{"formula": "B2 LaTl", "xc": "DFT (PBEsol)", "unit cell volume [Å³]": 60.18, "number of formula units Z": 1}
{"formula": "orthorhombic In5NP3As", "sg": "Imm2", "xc": "SevenNet-l3i5 (machine-learned potential)", "unit cell volume (20 atoms) [Å³]": 487.7, "volume per atom [Å³]": 24.39}
{"formula": "Gd2RuPd", "sg": "P4/mmm", "xc": "DFT (r2SCAN)", "unit cell volume [Å³]": 167.5, "number of atoms in the cell": 8, "volume per atom [Å³]": 20.94}
{"formula": "ZrNb3C4", "sg": "R-3m", "xc": "r²SCAN+rVV10", "unit cell volume (hexagonal axes, 24 atoms) [Å³]": 278.4}